crystal	symmetry	functional	remark	result
TiVW$_2$C$_4$	R-3m	DFT (r2SCAN)	-	cell volume (hexagonal axes, Z = 3) 241.0 Å³
Ca2MgPuO6	P21/c	DFT (r2SCAN)	-	cell volume V (Z = 2) 251.8 Å³
RbNiGaF$_6$	Imma	PBE+U	-	volume of the conventional unit cell (36 atoms) 553.3 Å³
Rb$_2$Sb$_2$SSe$_3$	P1	PET-OMAD-S (machine-learned potential)	-	cell volume V 277.4 Å³; number of formula units Z 1
MgAg$_8$Sn$_2$	C2/m	DFT (r2SCAN)	-	cell volume 409.4 Å³; number of atoms in the cell 22
2H-copper gallium oxide	P6$_3$/mmc	rVV10	-	cell volume V 92.58 Å³; number of atoms in the cell 8; volume per atom 11.57 Å³
Rb2ZnCdAs2	P-4m2	hybrid DFT (HSE06)	-	cell volume V 169.6 Å³; number of formula units Z 1; volume per atom 28.27 Å³
NaYPd$_{10}$	P6/mmm	DFT-PBE	-	volume of the conventional unit cell (Z = 1) 219.6 Å³
Ho$_4$Zr$_3$O$_{12}$	P-1	DFT (r2SCAN)	-	conventional cell volume (Z = 1) 248.1 Å³
Cs$_4$Au$_2$SbAs	Amm2	PET-OMat-S (machine-learned potential)	-	volume of the unit cell (16 atoms) 662.5 Å³
LiCaSn2	F-43m	DFT-PBE	-	volume of the unit cell (Z = 4) 430.6 Å³
YMo$_2$Al$_4$	I4/mmm	mBEEF	-	unit cell volume (14 atoms) 238.5 Å³; volume per atom 17.04 Å³
orthorhombic BTO	-	WC	-	unit cell volume 127.3 Å³; number of formula units Z 2
Li$_2$HgBr$_4$	P-42m	MACE-MPA-0 (machine-learned potential)	-	unit-cell volume 218.7 Å³; number of formula units Z 1
Hf$_3$SnO$_8$	I-42m	DFT (r2SCAN)	-	volume of the conventional unit cell 269.2 Å³; number of atoms in the cell 24; volume per atom 11.22 Å³
WTiO4	P-421m	PET-OMat-S (machine-learned potential)	doubtful: it relaxed to a cell whose proportions differ from the given one's by over 8%	conventional cell volume (12 atoms) 138.8 Å³; volume per atom 11.56 Å³
NiFe$_2$	P-3m1	DFT-PBEsol	-	cell volume V (Z = 1) 32.93 Å³
In$_2$AlN$_3$	P3m1	DFT-PBEsol	-	volume of the conventional unit cell (6 atoms) 82.61 Å³
TaRh	P2/m	DFT-PBEsol	-	cell volume (6 atoms) 92.56 Å³
MgCdSi$_2$S$_6$	R3	DFT-PBEsol	-	conventional cell volume (hexagonal axes) 543.7 Å³; number of formula units Z 3
ScVGe	I4/mmm	DFT (r2SCAN)	-	unit cell volume (Z = 4) 212.9 Å³
YReFe$_{11}$	Imm2	DFT-PBE	-	unit cell volume 335.1 Å³; number of formula units Z 2
chromium niobate	Pbcn	r2SCAN+U	-	unit cell volume (24 atoms) 258.5 Å³
tetragonal strontium carbide	-	DFT-PBE	-	volume of the conventional unit cell 115.7 Å³; number of atoms in the cell 6
Y$_2$ZrC$_2$N	C2/m	hybrid DFT (HSE06)	-	cell volume V (24 atoms) 348.6 Å³
Ti$_2$Pd$_2$Au$_2$InAl	P-4m2	PET-OMat-S (machine-learned potential)	-	volume of the unit cell (8 atoms) 134.6 Å³
CaCN2	R-3m	DFT (r2SCAN)	-	unit cell volume (hexagonal axes, Z = 3) 173.8 Å³; volume per atom 14.48 Å³
Sr2BiCuO6	C2/m	DFT (r2SCAN)	-	unit cell volume 283.6 Å³; number of atoms in the cell 20
PrSn$_2$	Cmmm	DFT-PBEsol	-	unit cell volume (Z = 4) 311.0 Å³; volume per atom 25.92 Å³
Ta$_3$W$_3$N$_4$	P4mm	DFT (r2SCAN)	-	volume of the conventional unit cell (Z = 1) 116.9 Å³; volume per atom 11.69 Å³
Cd$_4$Sn$_3$Pb	I-42m	DFT-PBEsol	-	unit cell volume (Z = 2) 411.9 Å³
LiMoBeB$_3$	Pmm2	DFT (r2SCAN)	-	unit cell volume (6 atoms) 53.94 Å³; volume per atom 8.990 Å³